When Cu3Cd2AsO6 in C2/m, #12 is calculated with HSE06, the theoretical minimum direct band gap is 1.641 eV.
When an In2ZrF6(010) slab in C2/m, #12 (3.9 Å thick layer) is calculated with HSE06, the theoretical minimum direct band gap is 4.834 eV.